Calculated properties

Task: estimate the DFT (LDA) result for In3BN4 (P-43m).
Answer: volume of the unit cell (8 atoms) 96.86 Å³

Task: estimate the LAK result for CoCu3Al6 (P3m1).
Answer: volume of the conventional unit cell (Z = 1) 145.1 Å³

Task: estimate the DFT (r2SCAN) result for ScFe4P2 (P42/mnm).
Answer: unit cell volume (Z = 2) 182.8 Å³

Q: What does r²SCAN+rVV10 give for K4Tb3ErSe8 (potassium terbium erbium selenide) (R-3m, no. 166)?
A: The cell volume (hexagonal axes, Z = 3) is 1366 Å³.

Q: What does DFT (r2SCAN) give for Sn2Ag2Si3GeTe8 (C2/m, no. 12)?
A: The unit cell volume is 844.6 Å³, the number of atoms in the cell is 32 and the volume per atom is 26.39 Å³.

Q: What does DFT (PBEsol) give for HfCrN2 (hafnium chromium nitride) (P-6m2, no. 187)?
A: The unit cell volume is 39.35 Å³, the number of atoms in the cell is 4 and the volume per atom is 9.836 Å³.

Q: What does DFT (PBE) give for Mg2Mn2N (magnesium manganese nitride) (P4/mmm, no. 123)?
A: The unit cell volume is 71.11 Å³ and the number of atoms in the cell is 5.

Q: What does DFT (LDA) give for GaAl4Sb5 (gallium aluminum antimonide) (I-4m2, no. 119)?
A: The unit cell volume is 565.4 Å³ and the number of formula units Z is 2.

Q: What does DFT (r2SCAN) give for Cs2AgCuF5 (I4mm)?
A: The unit cell volume is 339.3 Å³, the number of atoms in the cell is 18 and the volume per atom is 18.85 Å³.

Task: estimate the r²SCAN+rVV10 result for K2YUTe4 (potassium yttrium uranium telluride) (P2/m, no. 10).
Answer: conventional cell volume 288.3 Å³ and number of atoms in the cell 8

Task: estimate the DFT (r2SCAN) result for the Th-Ni-Al compound ThNi4Al (Cmmm, no. 65).
Answer: unit-cell volume 172.7 Å³ and number of atoms in the cell 12

Task: estimate the MACE-MPA-0 (machine-learned potential) result for ZrHf2SiO8 (Cmm2, no. 35).
Answer: cell volume V (Z = 2) 278.0 Å³

Task: estimate the DFT (r2SCAN) result for LaAg5Se4 (C2/m).
Answer: unit-cell volume (Z = 2) 491.5 Å³ and volume per atom 24.58 Å³

Task: estimate the DFT (PBEsol) result for Zn3S2Se (I-4m2, no. 119).
Answer: conventional cell volume 243.0 Å³, number of atoms in the cell 12 and volume per atom 20.25 Å³

Q: What does DFT (PBEsol) give for cubic perovskite NbSrO3 (Pm-3m, no. 221)?
A: The unit-cell volume (5 atoms) is 64.89 Å³.

Task: estimate the DFT (r2SCAN) result for Sr2V2O7 (strontium vanadium oxide) (Cmc21, no. 36).
Answer: unit-cell volume 555.3 Å³ and number of formula units Z 4

Task: estimate the DFT (r2SCAN) result for Ba2LaCu3O7 (Pmmm).
Answer: unit cell volume 179.2 Å³ and number of atoms in the cell 13

Q: What does DFT (r2SCAN) give for the Na-Au-In compound NaAu4In4 (I422, no. 97)?
A: The volume of the unit cell is 463.0 Å³ and the number of atoms in the cell is 18.

Task: estimate the DFT (LDA) result for chalcopyrite CdSiAs2.
Answer: unit cell volume (Z = 4) 368.3 Å³

Task: estimate the DFT (r2SCAN) result for the Ti-Nb-Al compound Ti3NbAl4 (Pm, no. 6).
Answer: volume of the unit cell 129.7 Å³ and number of atoms in the cell 8

Q: What does vdW-DF-C09 give for NaNbO3 (Pm-3m)?
A: The unit cell volume is 61.97 Å³ and the number of formula units Z is 1.

Q: What does DFT (PBEsol) give for the Mo-Ru compound MoRu3 (Imm2, no. 44)?
A: The cell volume (Z = 2) is 110.1 Å³ and the volume per atom is 13.76 Å³.

Q: What does DFT (PBEsol) give for SiTiN2O (I4mm)?
A: The conventional cell volume (10 atoms) is 123.9 Å³.

Task: estimate the DFT (r2SCAN) result for the Ti-In-Ga compound Ti5In4Ga (P4/mmm, no. 123).
Answer: unit cell volume 184.2 Å³ and number of formula units Z 1